| formula | space group | theory | mean bond length between the Hf site and its 6 nearest neighbours [Å] |
|---|---|---|---|
| monoclinic Nb2Hf2S7Te | No. 6 | r²SCAN+D3(BJ) | 2.575 |